First-principles data

TiB$_{2}$ (P6/mmm) (on the lattice of InB2) was studied in PBEsol+DMFT, where its electronic heat capacity coefficient γ equals 1.260 mJ/(mol K²). In experiments on unstrained TiB2 (phase not stated), the Sommerfeld coefficient is 1.401 mJ/(mol K²) (traces of a second phase).
Within r²SCAN, Nb$_{2}$EuBa$_{3}$O$_{9}$ (P-3m1) is found to have an energy above hull of 0.0 meV/atom, a cohesive energy of 6.31 eV/atom, a states at Fermi level of 0.28 per eV per atom, an unenhanced Sommerfeld coefficient of 9.8 mJ/(mol K²) and a density of 6.47 g/cm³.
Within PBEsol+DMFT, the (10-10) face of Al$_{6}$CoGe$_{2}$ (P-62m) (5.7 Å film) is found to have an electronic heat capacity coefficient γ of 10.764 mJ/(mol K²).
Within r²SCAN+rVV10, LaSbOTe$_{2}$ (P4/nmm) is found to have an energy above hull of 43 meV/atom, a cohesive energy of 4.67 eV/atom, a states at Fermi level of 0.017 per eV per atom, an unenhanced Sommerfeld coefficient of 0.20 mJ/(mol K²), a density of 6.33 g/cm³ and a formation energy with spin-orbit coupling of -1.688 eV/atom.
Within r²SCAN, rock-salt TiC (Fm-3m) is found to have a mean linear thermal expansion coefficient at 300 K of 5.724 10⁻⁶/K, a mean Grüneisen parameter at 300 K of 1.616, a heat capacity at constant pressure at 300 K of 34.36 J/(mol K) and an entropy at 298.15 K of 24.34 J/(mol K). In experiments on it, the linear thermal expansion coefficient is 7.4 10⁻⁶/K (mean value), the heat capacity is 33.66 J/(mol K) (NaCl type, ceramic, 293 K) and the standard entropy is 24.3 J/(mol K) (B1, 298 K).
Within r²SCAN, Ga$_{5}$AuBa$_{2}$ (Cmcm) is found to have an energy above hull of 44 meV/atom, a cohesive energy of 3.26 eV/atom, a states at Fermi level of 0.41 per eV per atom, an unenhanced Sommerfeld coefficient of 7.84 mJ/(mol K²), a density of 6.71 g/cm³ and a formation energy with spin-orbit coupling of -0.554 eV/atom.
Within PBEsol+DMFT, L12 Co$_{3}$Ti (Pm-3m) is found to have an electronic heat capacity coefficient γ of 25.132 mJ/(mol K²).
Within r²SCAN, Be$_{2}$CuPt$_{3}$ (P4/mmm) is found to have an energy above hull of 0.0 meV/atom, a cohesive energy of 5.37 eV/atom, a states at Fermi level of 0.25 per eV per atom, an unenhanced Sommerfeld coefficient of 3.54 mJ/(mol K²), a density of 15.33 g/cm³ and a formation energy with spin-orbit coupling of -0.591 eV/atom.
Bi$_{2}$AlBa (P4/nmm) was studied in r²SCAN+rVV10, where its energy above hull equals 98 meV/atom, its cohesive energy equals 3.28 eV/atom, its states at Fermi level equals 0.41 per eV per atom, its unenhanced Sommerfeld coefficient equals 3.88 mJ/(mol K²), its density equals 6.97 g/cm³ and its formation energy with spin-orbit coupling equals -0.513 eV/atom.
Within r²SCAN+rVV10, melt-quenched amorphous Hf$_{19.3}$Si$_{14}$O$_{66.7}$ (remark: a learned potential made the glass) is found to have a vibrational entropy at 300 K of 2.14 k_B per atom and a zero-point energy of 82.9 meV/atom.
Zn$_{2}$Au$_{2}$Sc (I4/mmm) was studied in r²SCAN, where its energy above hull equals 52 meV/atom, its cohesive energy equals 3.26 eV/atom, its states at Fermi level equals 0.37 per eV per atom, its unenhanced Sommerfeld coefficient equals 4.30 mJ/(mol K²), its density equals 10.66 g/cm³ and its formation energy with spin-orbit coupling equals -0.520 eV/atom.
Mo$_{3}$Ti (Fm-3m) was studied in r²SCAN, where its lowest optical phonon at the zone centre (negative if imaginary) equals 205.7 cm⁻¹, its mean linear thermal expansion coefficient at 300 K equals 5.984 10⁻⁶/K, its mean Grüneisen parameter at 300 K equals 1.653, its heat capacity at constant pressure at 300 K equals 94.80 J/(mol K) and its entropy at 298.15 K equals 112.48 J/(mol K).
Within r²SCAN, Zr5Ni2Al (I4/mmm) is found to have an energy above hull of 107 meV/atom, a cohesive energy of 5.44 eV/atom, a states at Fermi level of 0.74 per eV per atom, an unenhanced Sommerfeld coefficient of 14.00 mJ/(mol K²) and a density of 6.69 g/cm³.
Within r²SCAN, Co$_{3}$Lu$_{2}$Si$_{5}$ (C2/c) is found to have an energy above hull of 0.0 meV/atom, a cohesive energy of 5.31 eV/atom, a states at Fermi level of 0.35 per eV per atom, an unenhanced Sommerfeld coefficient of 8.3 mJ/(mol K²) and a density of 7.87 g/cm³.
amorphous cobalt-molybdenum-scandium (74 at.% Co, 13 at.% Mo and 13 at.% Sc) was studied in r²SCAN (remark: a learned potential made the glass), where its vibrational entropy at 300 K equals 3.74 k_B per atom and its zero-point energy equals 34.2 meV/atom.
Np$_{2}$PdNaSe$_{4}$ (Cmcm) was studied in r²SCAN, where its energy above hull equals 53 meV/atom, its cohesive energy equals 4.51 eV/atom, its states at Fermi level equals 0.43 per eV per atom, its unenhanced Sommerfeld coefficient equals 8.00 mJ/(mol K²), its density equals 7.43 g/cm³ and its formation energy with spin-orbit coupling equals -1.470 eV/atom.
PdNiY$_{2}$O$_{6}$ (P2$_{1}$/c) was studied in r²SCAN+U, where its vibrational entropy (50 K) equals 9 J/(mol K), its vibrational entropy (100 K) equals 42 J/(mol K), its vibrational entropy (200 K) equals 121 J/(mol K), its vibrational entropy (298 K) equals 191 J/(mol K), its vibrational entropy (600 K) equals 343 J/(mol K) and its vibrational entropy (1000 K) equals 465 J/(mol K).
Al$_{3}$Cu$_{2}$IrY$_{3}$ (P-62m) was studied in r²SCAN, where its energy above hull equals 38 meV/atom, its cohesive energy equals 4.86 eV/atom, its states at Fermi level equals 0.91 per eV per atom, its unenhanced Sommerfeld coefficient equals 19.35 mJ/(mol K²), its density equals 6.38 g/cm³ and its formation energy with spin-orbit coupling equals -0.629 eV/atom.
AgCu$_{4}$Gd (F-43m) was studied in r²SCAN, where its isochoric heat capacity (50 K) equals 53.4 J/(mol K), its isochoric heat capacity (100 K) equals 108.0 J/(mol K), its isochoric heat capacity (200 K) equals 136.8 J/(mol K), its isochoric heat capacity (298 K) equals 143.4 J/(mol K), its isochoric heat capacity (600 K) equals 148.2 J/(mol K) and its isochoric heat capacity (1000 K) equals 149.4 J/(mol K).
Within PBEsol+DMFT, TiV2 (Fd-3m) is found to have an electronic heat capacity coefficient γ of 26.967 mJ/(mol K²).
PdCd (P4/mmm) was studied in r²SCAN, where its energy above hull equals 0.0 meV/atom, its cohesive energy equals 3.05 eV/atom, its states at Fermi level equals 0.23 per eV per atom, its unenhanced Sommerfeld coefficient equals 1.10 mJ/(mol K²) and its density equals 10.75 g/cm³.
Within PBEsol+DMFT, MnSn₂Y₆ (P6̄2m) is found to have an electronic heat capacity coefficient γ of 37.845 mJ/(mol K²).
PbPd$_{2}$Tb$_{2}$ (P4/mbm) was studied in r²SCAN (remark: 4f levels left out), where its energy above hull equals 0.0 meV/atom, its states at Fermi level equals 0.52 per eV per atom, its unenhanced Sommerfeld coefficient equals 6.15 mJ/(mol K²), its density equals 10.93 g/cm³ and its formation energy with spin-orbit coupling equals -0.918 eV/atom.
melt-quenched amorphous La$_{14.7}$Hf$_{12}$Al$_{10.9}$O$_{62.4}$ was studied in r²SCAN+rVV10 (remark: a learned potential made the glass), where its vibrational entropy at 300 K equals 2.51 k_B per atom and its zero-point energy equals 66.8 meV/atom.
Al$_{5}$NiAgBa (C2) was studied in PBEsol+DMFT, where its electronic heat capacity coefficient γ equals 6.008 mJ/(mol K²).
FeSi$_{2}$ (P4/mmm) was studied in r²SCAN, where its specific heat at 300 K equals 0.580 J/(g K) and its electrons part of heat capacity equals 0.6 J/(mol K).
AgCuK$_{4}$As$_{2}$ (C2/m) was studied in r²SCAN+rVV10, where its vibrational entropy (50 K) equals 55.2 J/(mol K), its vibrational entropy (100 K) equals 144.8 J/(mol K), its vibrational entropy (200 K) equals 265.6 J/(mol K), its vibrational entropy (298 K) equals 342.4 J/(mol K), its vibrational entropy (600 K) equals 479.2 J/(mol K) and its vibrational entropy (1000 K) equals 580.8 J/(mol K).
Within r²SCAN, AlZn$_{2}$Pt$_{2}$RhZr$_{3}$ (Amm2) is found to have an energy above hull of 24 meV/atom, a cohesive energy of 5.40 eV/atom, a states at Fermi level of 0.57 per eV per atom, an unenhanced Sommerfeld coefficient of 12.24 mJ/(mol K²), a density of 9.86 g/cm³ and a formation energy with spin-orbit coupling of -0.907 eV/atom.
Ga$_{4}$Zn$_{3}$CuCa$_{2}$ (P-4m2) was studied in r²SCAN, where its energy above hull equals 44 meV/atom, its cohesive energy equals 2.75 eV/atom, its states at Fermi level equals 0.37 per eV per atom, its unenhanced Sommerfeld coefficient equals 8.7 mJ/(mol K²) and its density equals 5.55 g/cm³.
PaMn$_{3}$Se$_{6}$ (R3) was studied in r²SCAN, where its energy above hull equals 66 meV/atom, its cohesive energy equals 4.17 eV/atom, its states at Fermi level equals 0.38 per eV per atom, its unenhanced Sommerfeld coefficient equals 9.0 mJ/(mol K²), its density equals 6.02 g/cm³ and its formation energy with spin-orbit coupling equals -1.052 eV/atom.
RhZnSn (P4/nmm) was studied in r²SCAN, where its energy above hull equals 78 meV/atom, its cohesive energy equals 3.74 eV/atom, its states at Fermi level equals 0.40 per eV per atom, its unenhanced Sommerfeld coefficient equals 2.85 mJ/(mol K²), its density equals 9.46 g/cm³ and its formation energy with spin-orbit coupling equals -0.343 eV/atom.
Within r²SCAN, Ni$_{2}$NdSb$_{2}$ (I4/mmm) (remark: 4f levels left out) is found to have an energy above hull of 43 meV/atom, a states at Fermi level of 0.35 per eV per atom, an unenhanced Sommerfeld coefficient of 4.10 mJ/(mol K²), a density of 8.37 g/cm³ and a formation energy with spin-orbit coupling of -0.634 eV/atom.